Calculated properties

We ran r2SCAN on Ge incorporated on the P sublattice in B2 N1 P1 (R3m, No. 160) (site fraction 1/7) and found that its substitution energy E_sub is 2.81 eV.
We ran r2SCAN on Nb substituting for Zr in AuBe5-type ZrNi5 (F-43m) (1 in 4) (remark: doubtful: it includes the strain energy of another functional's geometry) and found that its substitution energy E_sub is 0.79 eV.
When Mn incorporated on the Fe sublattice in lithium iron oxide LiFeO2 (I41/amd, No. 141) (site fraction 1/8) is calculated with PBEsol, the substitution energy E_sub is -1.54 eV.
We ran LDA on In incorporated on the Zr sublattice in zirconium tungsten sulfide ZrWS4 (P-6m2, No. 187) (site fraction 1/4) (remark: doubtful: it includes the strain energy of another functional's geometry) and found that its substitution energy E_sub is 3.92 eV.